Computed values

When ScMn4Ga4Al4 (space group I4/mmm) is calculated with r2SCAN, the shear modulus of elasticity is 67 GPa and the elastic modulus (E) is 162 GPa.
When 8H hexagonal BaMnO3 is calculated with r2SCAN+U, the shear modulus of elasticity is 57 GPa and the elastic modulus (E) is 147 GPa.
When CoNi7 (space group P-6m2) is calculated with r2SCAN, the shear modulus of elasticity is 79.9 GPa, the elastic modulus (E) is 214 GPa, the Poisson ratio is 0.34, the ρ is 9.24 g/cm3, the bulk modulus (K) is 219 GPa and the universal elastic anisotropy index is 0.37.
When ε-Cu3Sb (space group Pmmn) is calculated with r2SCAN, the shear modulus of elasticity is 25 GPa and the elastic modulus (E) is 70 GPa.
When Sc2Nb3Ge3 (space group Amm2) is calculated with r2SCAN, the shear modulus of elasticity is 81 GPa and the elastic modulus (E) is 204 GPa.
When Cu3InTe4 (space group I-42m) is calculated with r2SCAN, the shear modulus of elasticity is 14 GPa and the elastic modulus (E) is 38 GPa.
When YNi2B2 (space group C2/c) is calculated with r2SCAN, the shear modulus of elasticity is 74.1 GPa, the elastic modulus (E) is 195 GPa, the Poisson ratio is 0.31, the ρ is 6.30 g/cm3, the bulk modulus (K) is 171 GPa and the universal elastic anisotropy index is 0.84.
We ran r2SCAN on Ca3(AsO4)2 (space group R-3m) and found that its shear modulus of elasticity is 19.8 GPa, its elastic modulus (E) is 56.0 GPa, its Poisson ratio is 0.41, its ρ is 4.05 g/cm3, its bulk modulus (K) is 104 GPa and its universal elastic anisotropy index is 37. When Ca3(AsO4)2 (amorphous) is measured, the density is 3.62 g/cm³ (298 K).
When Zr6NbZn (space group Fmmm) is calculated with r2SCAN, the shear modulus of elasticity is 29.9 GPa, the elastic modulus (E) is 81.6 GPa, the Poisson ratio is 0.36, the ρ is 6.88 g/cm3, the bulk modulus (K) is 99.8 GPa and the universal elastic anisotropy index is 2.6.
When BaZrPd2Sb2 (space group P-3m1) is calculated with r2SCAN+rVV10, the shear modulus of elasticity is 21.2 GPa, the elastic modulus (E) is 58.2 GPa, the Poisson ratio is 0.37, the ρ is 7.72 g/cm3, the bulk modulus (K) is 72.9 GPa and the universal elastic anisotropy index is 14.
When Ba2In2Ga (space group C2/m) is calculated with r2SCAN, the shear modulus of elasticity is 18.8 GPa, the elastic modulus (E) is 46.6 GPa, the Poisson ratio is 0.24, the ρ is 5.31 g/cm3, the bulk modulus (K) is 29.4 GPa and the universal elastic anisotropy index is 0.41.
When Cu3Ti3O8 (space group R-3m) is calculated with r2SCAN, the shear modulus of elasticity is 37 GPa and the elastic modulus (E) is 102 GPa.
We ran r2SCAN+U on Ba2Co3F10 (space group C2/m) and found that its shear modulus of elasticity is 30.3 GPa, its elastic modulus (E) is 80.2 GPa, its Poisson ratio is 0.32, its ρ is 5.17 g/cm3, its bulk modulus (K) is 74.1 GPa and its universal elastic anisotropy index is 0.25.
We ran r2SCAN on La3Ni6Zn5 (space group Immm) and found that its shear modulus of elasticity is 25 GPa and its elastic modulus (E) is 70 GPa.
We ran r2SCAN on Zr6Rh16Si7 (space group Fm-3m) and found that its shear modulus of elasticity is 89.3 GPa, its elastic modulus (E) is 237 GPa, its Poisson ratio is 0.33, its ρ is 9.26 g/cm3, its bulk modulus (K) is 228 GPa and its universal elastic anisotropy index is 0.10.
When Ca4SbAsO (space group I4mm) is calculated with r2SCAN, the shear modulus of elasticity is 39.0 GPa, the elastic modulus (E) is 94.4 GPa, the Poisson ratio is 0.21, the ρ is 3.64 g/cm3, the bulk modulus (K) is 53.5 GPa and the universal elastic anisotropy index is 0.10.
When Ca2Pt3Si (space group R-3m) is calculated with r2SCAN, the shear modulus of elasticity is 55.8 GPa, the elastic modulus (E) is 147 GPa, the Poisson ratio is 0.32, the ρ is 10.7 g/cm3, the bulk modulus (K) is 136 GPa and the universal elastic anisotropy index is 0.90.
When Ba5Te3I3 (space group C2/m) is calculated with r2SCAN, the shear modulus of elasticity is 11 GPa and the elastic modulus (E) is 28 GPa.
When WPd6Al (space group P4/mmm) is calculated with r2SCAN, the shear modulus of elasticity is 86.8 GPa, the elastic modulus (E) is 228 GPa, the Poisson ratio is 0.32, the ρ is 12 g/cm3, the bulk modulus (K) is 207 GPa and the universal elastic anisotropy index is 0.39.
When LiHo3Ge2O8F2 (space group C2/c) is calculated with r2SCAN, the shear modulus of elasticity is 67.0 GPa, the elastic modulus (E) is 167 GPa, the Poisson ratio is 0.25, the ρ is 6.97 g/cm3, the bulk modulus (K) is 109 GPa and the universal elastic anisotropy index is 0.09.
We ran r2SCAN+rVV10 on Sc3Bi2Te (space group C2/m) and found that its shear modulus of elasticity is 40 GPa and its elastic modulus (E) is 99 GPa.
When CrRuAs (space group Pnma) is calculated with r2SCAN, the shear modulus of elasticity is 84.5 GPa, the elastic modulus (E) is 215 GPa, the Poisson ratio is 0.27, the ρ is 8.50 g/cm3, the bulk modulus (K) is 154 GPa and the universal elastic anisotropy index is 0.17.
When TiNbCu2Si4 (space group P4mm) is calculated with r2SCAN, the shear modulus of elasticity is 112 GPa, the elastic modulus (E) is 272 GPa, the Poisson ratio is 0.21, the ρ is 5.73 g/cm3, the bulk modulus (K) is 157 GPa and the universal elastic anisotropy index is 0.30.
When BaNi8P4 (space group I4/m) is calculated with r2SCAN, the shear modulus of elasticity is 67.8 GPa, the elastic modulus (E) is 177 GPa, the Poisson ratio is 0.31, the ρ is 6.93 g/cm3, the bulk modulus (K) is 154 GPa and the universal elastic anisotropy index is 0.21.
We ran r2SCAN+U on ramsdellite MnO2 (space group Pnma) and found that its shear modulus of elasticity is 83.5 GPa, its elastic modulus (E) is 211 GPa, its Poisson ratio is 0.26, its ρ is 4.83 g/cm3, its bulk modulus (K) is 127 GPa and its universal elastic anisotropy index is 2.5. When it is measured, the density is 4.87 g/cm³ (ramsdellite, X-ray density). When MnO2 (phase not stated) is measured, the bulk modulus is 340 GPa (polycrystal, adiabatic, Birch-Murnaghan fit, initial density 4.31 g/cm3, shock-wave Hugoniot).
When CsP3O8 (space group P-1) is calculated with r2SCAN+rVV10, the shear modulus of elasticity is 12 GPa and the elastic modulus (E) is 30 GPa.
We ran r2SCAN on Sc3AlGe2 (space group Immm) and found that its shear modulus of elasticity is 65.2 GPa, its elastic modulus (E) is 159 GPa, its Poisson ratio is 0.22, its ρ is 4.42 g/cm3, its bulk modulus (K) is 93.0 GPa and its universal elastic anisotropy index is 0.52.
We ran r2SCAN+rVV10 on BiScSe3 (space group P2_1/m) and found that its shear modulus of elasticity is 20 GPa and its elastic modulus (E) is 50 GPa.
When LaMgN3 (space group P-1) is calculated with r2SCAN, the shear modulus of elasticity is 58.1 GPa, the elastic modulus (E) is 142 GPa, the Poisson ratio is 0.22, the ρ is 4.99 g/cm3, the bulk modulus (K) is 84.7 GPa and the universal elastic anisotropy index is 0.51.
When Li2MgSiSe4 (space group I-4) is calculated with r2SCAN, the shear modulus of elasticity is 16 GPa and the elastic modulus (E) is 42 GPa.
When Zr4N (space group Cmce) is calculated with r2SCAN, the shear modulus of elasticity is 64 GPa and the elastic modulus (E) is 162 GPa.
We ran r2SCAN on HfRh2Pd (space group P4/mmm) and found that its shear modulus of elasticity is 110 GPa, its elastic modulus (E) is 283 GPa, its Poisson ratio is 0.29, its ρ is 13.4 g/cm3, its bulk modulus (K) is 224 GPa and its universal elastic anisotropy index is 0.47.